Simulation summary

Calculations on the point defect O_N in ordered MgSn0.5Ge0.5N2 (space group Pmn2_1, No. 31) (2a site (0, 0.67, 0.64), in equilibrium with the host's decomposition products) with r2SCAN with HSE06 band edges yield a formation energy with Fermi level in mid gap of 0.83 eV.
Calculations on interstitial H in Y3CuGeSe7 (space group P63) (in the growth that favours it most) with r2SCAN with HSE06 band edges yield a formation energy with Fermi level in mid gap of 1.93 eV.
Calculations on the point defect Se_Te in W3Te2Se4 (space group P-6m2, No. 187) (optimal growth conditions for forming the defect) with r2SCAN+rVV10 with HSE06 band edges (remark: Its formation energy is below zero at every Fermi level, so either the crystal takes up this defect in bulk, or a competing phase that would limit it isn't listed) yield a formation energy with Fermi level in mid gap of -0.24 eV.
With r2SCAN+rVV10 with HSE06 band edges, we obtain for C on As's site in CdIn4As4Se (space group R3m) (site 3a at 0 0 0.25, in the growth that favours it most) a formation energy with Fermi level in mid gap of 2.35 eV.
With r2SCAN with HSE06 band edges, we obtain for the point defect V_Ga in BaNdGaO4 (space group P2_12_12_1, No. 19) (optimal growth conditions for forming the defect) (remark: further charges may be stable) a formation energy with Fermi level in mid gap of 0.45 eV.
Calculations on the point defect V_Te in ordered MgTe0.25Se0.75 (space group R3m, No. 160) (optimal growth conditions for forming the defect) with r2SCAN+rVV10 with HSE06 band edges yield a formation energy with Fermi level in mid gap of 1.16 eV.
With r2SCAN with HSE06 band edges, we obtain for the point defect Ni_Zr in NaCuZrS3 (space group Cmcm, No. 63) (optimal growth conditions for forming the defect) a formation energy with Fermi level in mid gap of 1.02 eV.
Calculations on the point defect F_O in ferroelectric lithium tantalate (optimal growth conditions for forming the defect) with r2SCAN with HSE06 band edges (remark: further charges may be stable) yield a formation energy with Fermi level in mid gap of -1.12 eV.
Calculations on the point defect Na_Sr in Sr2MgH6 (space group P-3m1, No. 164) (at the chemical potentials of the host's decomposition phases) with r2SCAN with HSE06 band edges yield a formation energy with Fermi level in mid gap of 1.03 eV.
Calculations on the point defect N_Se in Ca2Bi2Se5 (space group P-3m1, No. 164) (Wyckoff position 2d (1/3, 2/3, 0.41), most favorable growth conditions for the defect) with r2SCAN+rVV10 with HSE06 band edges (remark: further charges may be stable) yield a formation energy with Fermi level in mid gap of 2.94 eV.
Calculations on the point defect N_Te in Sr3TeS2 (space group Immm, No. 71) (optimal growth conditions for forming the defect) with r2SCAN+rVV10 with HSE06 band edges yield a formation energy with Fermi level in mid gap of 1.56 eV.
With r2SCAN with HSE06 band edges, we obtain for the point defect O_As in CuAl3As2Se2 (space group P-4m2, No. 115) (optimal growth conditions for forming the defect) a formation energy with Fermi level in mid gap of 3.15 eV.